Computed values

crystal & space group & system & theory & result \\
\hline
beta-cadmium diphosphide & - & F(i) & the study of a defect in HSE06 (with r²SCAN's lattice and size correction) & depth of the defect donor level from the conduction band edge (HSE06 hybrid functional) 1.38 eV; E_A − E_VBM of the defect (HSE06) 0.76 eV; deepest defect level from the nearest band edge (HSE06) 0.76 eV \\
ordered BeTe0.5Se0.5 & Pna2_1 & Sb(Te) & the study of a defect in HSE06 (with r²SCAN+rVV10's lattice and size correction) & depth of the defect donor level from the conduction band edge (HSE06 hybrid functional) 3.17 eV; E_A − E_VBM of the defect (HSE06) 0.77 eV; deepest defect level from the nearest band edge (HSE06) 0.77 eV; defect PL peak position (HSE06) 2.31 eV; classical defect capture barrier ΔE_b from HSE06 3.81 eV \\